compound & space group & theory & strongest infrared line [cm-1] & strongest infrared line's intensity [km/mol] & total infrared intensity [km/mol] & highest polar longitudinal frequency [cm-1] \\
\hline
rhombohedral SiO2 (silica) & R-3 & DFT (r2SCAN) & 1084 & 1240 & 2389 & 1236 \\
Ca3TeS2 & P-3m1 & r2SCAN+rVV10 and r2SCAN & 212 & 1499 & 2407 & 321 \\